orthorhombic AcCoO3 [Ibam] was studied in r2SCAN+U, where its total magnetic moment per formula unit equals 0.00 μB. tetragonal Sr2La2Fe4O11 [P4/mmm] was studied in r²SCAN, where its magnetic moment equals 0.00 μB/formula unit.